Simulation summary

Task: estimate the DFT (PBEsol) result for the (11-20) surface plane of In2Cd2O5 [R3m, No. 160] (7.1 Å thick film).
Answer: theoretical lowest direct bandgap 0.669 eV

Task: estimate the HSE06 hybrid DFT result for MgIn4As4Se [R3m].
Answer: theoretical lowest direct bandgap 0.462 eV

Q: What does r2SCAN meta-GGA give for Sn2GeSi5 [P-42m, No. 111]?
A: The theoretical lowest direct bandgap is 0.538 eV.

Q: What does GW (G0W0 from r²SCAN) give for Cs2La2SSe3 [P3m1]?
A: The theoretical lowest direct bandgap is 3.818 eV.